Simulation summary

Q: What does Boltzmann equation in r²SCAN+rVV10, with Zn's mass set to 9 give for ZnBeTe2 [P-4m2] (temperature: 300, mass of: Zn, mass: 9.0)?
A: The r2SCAN Boltzmann-transport lattice thermal conductivity κ_lat at 300 K, averaged over x, y and z, with the mass of one element artificially changed is 36.87 W m-1 K-1, the phonon thermal conductivity κph in the highest-κ direction at 300 K, from the Boltzmann equation with r2SCAN and a modified mass for one element is 38.30 W m-1 K-1, the lattice thermal conductivity along the least conductive direction at 300 K (BTE, r2SCAN, one element's atomic mass modified) is 34.02 W m-1 K-1, the r2SCAN-BTE phonon thermal conductivity anisotropy factor (highest/lowest direction) at 300 K after changing the atomic mass of one element is 1.13, the direction-averaged κL at 300 K without isotope scattering (r2SCAN phonon BTE, modified atomic mass for one element) is 45.02 W m-1 K-1 and the mean phonon Γ/ω at 300 K (r2SCAN BTE, atomic mass of one species altered) is 0.57 %.

Q: What does Boltzmann equation in r²SCAN, with Zr's mass set to 178.5 give for SrZrP2 [R-3m] (temperature: 300, mass of: Zr, mass: 178.5) (remark: without scattering by electrons; metallic, and in good metals electrons carry most of the heat; the lattice part leaves out scattering by electrons, so may be too high)?
A: The r2SCAN Boltzmann-transport lattice thermal conductivity κ_lat at 300 K, averaged over x, y and z, with the mass of one element artificially changed is 6.44 W m-1 K-1, the phonon thermal conductivity κph in the highest-κ direction at 300 K, from the Boltzmann equation with r2SCAN and a modified mass for one element is 7.04 W m-1 K-1, the lattice thermal conductivity along the least conductive direction at 300 K (BTE, r2SCAN, one element's atomic mass modified) is 5.24 W m-1 K-1, the r2SCAN-BTE phonon thermal conductivity anisotropy factor (highest/lowest direction) at 300 K after changing the atomic mass of one element is 1.34, the direction-averaged κL at 300 K without isotope scattering (r2SCAN phonon BTE, modified atomic mass for one element) is 6.75 W m-1 K-1 and the r2SCAN phonon thermal conductivity in the a direction at 300 K from Boltzmann transport theory with one element's mass artificially altered is 7.04 W m-1 K-1.

Q: What does Boltzmann equation in r²SCAN+rVV10, with Mg's mass set to 65.4 give for ordered Mg0.2Zn0.8Te [P3m1] (temperature: 300, mass of: Mg, mass: 65.4)?
A: The r2SCAN Boltzmann-transport lattice thermal conductivity κ_lat at 300 K, averaged over x, y and z, with the mass of one element artificially changed is 9.84 W m-1 K-1, the phonon thermal conductivity κph in the highest-κ direction at 300 K, from the Boltzmann equation with r2SCAN and a modified mass for one element is 11.23 W m-1 K-1, the lattice thermal conductivity along the least conductive direction at 300 K (BTE, r2SCAN, one element's atomic mass modified) is 7.07 W m-1 K-1, the r2SCAN-BTE phonon thermal conductivity anisotropy factor (highest/lowest direction) at 300 K after changing the atomic mass of one element is 1.59, the direction-averaged κL at 300 K without isotope scattering (r2SCAN phonon BTE, modified atomic mass for one element) is 10.19 W m-1 K-1 and the mean phonon Γ/ω at 300 K (r2SCAN BTE, atomic mass of one species altered) is 1.09 %.

Q: What does Boltzmann equation in r²SCAN+rVV10, with Ni's mass set to 193.2 give for NiPtSe2Br2 [P-3m1] (temperature: 300, mass of: Ni, mass: 193.2) (remark: without scattering by spins)?
A: The r2SCAN Boltzmann-transport lattice thermal conductivity κ_lat at 300 K, averaged over x, y and z, with the mass of one element artificially changed is 14.60 W m-1 K-1, the phonon thermal conductivity κph in the highest-κ direction at 300 K, from the Boltzmann equation with r2SCAN and a modified mass for one element is 21.62 W m-1 K-1, the lattice thermal conductivity along the least conductive direction at 300 K (BTE, r2SCAN, one element's atomic mass modified) is 0.57 W m-1 K-1, the r2SCAN-BTE phonon thermal conductivity anisotropy factor (highest/lowest direction) at 300 K after changing the atomic mass of one element is 37.80, the direction-averaged κL at 300 K without isotope scattering (r2SCAN phonon BTE, modified atomic mass for one element) is 15.30 W m-1 K-1 and the r2SCAN phonon thermal conductivity in the a direction at 300 K from Boltzmann transport theory with one element's mass artificially altered is 21.62 W m-1 K-1.

Task: estimate the Boltzmann equation in r²SCAN, with Ge's mass set to 28 result for GePN3 [Cc] (temperature: 300, mass of: Ge, mass: 28.0).
Answer: r2SCAN Boltzmann-transport lattice thermal conductivity κ_lat at 300 K, averaged over x, y and z, with the mass of one element artificially changed 63.31 W m-1 K-1, phonon thermal conductivity κph in the highest-κ direction at 300 K, from the Boltzmann equation with r2SCAN and a modified mass for one element 73.15 W m-1 K-1, lattice thermal conductivity along the least conductive direction at 300 K (BTE, r2SCAN, one element's atomic mass modified) 52.72 W m-1 K-1, r2SCAN-BTE phonon thermal conductivity anisotropy factor (highest/lowest direction) at 300 K after changing the atomic mass of one element 1.39, direction-averaged κL at 300 K without isotope scattering (r2SCAN phonon BTE, modified atomic mass for one element) 64.06 W m-1 K-1 and mean phonon Γ/ω at 300 K (r2SCAN BTE, atomic mass of one species altered) 0.48 %